With r2SCAN+U+rVV10, we obtain for trigonal NiRbAsBr<sub>6</sub> in P312 a N<sub>V</sub> (300 K) of 8.2e+20 cm⁻³, an energy separation to the next valence band of the same spin of 0.25 eV and an energy distance to the opposite-spin VBM of 0.05 eV.

With r2SCAN, we obtain for monoclinic V<sub>2</sub>UNa<sub>3</sub>S<sub>6</sub> in C2/m a N<sub>V</sub> (300 K) of 2.4e+20 cm⁻³, an energy separation to the next valence band of the same spin of 0.12 eV and an energy distance to the opposite-spin VBM of 1.66 eV.